Calculated properties

crystal  space group  method  result
Cr3Si-type V3Ni  -  r²SCAN  frequency of the lowest Γ-point optical mode (negative values denote imaginary frequencies) 144.0 1/cm; orientation-averaged linear thermal expansion coefficient α_L(300 K) 7.159 ppm/°C; mean Gruneisen parameter ⟨γ⟩ (300 K) 1.472; isobaric heat capacity at room temperature 95.44 J/(mol K); S(298.15 K) 108.12 J/(mol K)
Sc3S4  C2/m  r²SCAN  energy above the ground-state hull 0.0 meV per atom; cohesive energy per atom 5.63 eV atom⁻¹; Fermi-level density of states 0.30 per eV per atom; Sommerfeld parameter γ from the bare DOS at E_F 5.04 mJ/(mol K²); mass density 3.10 g/cm3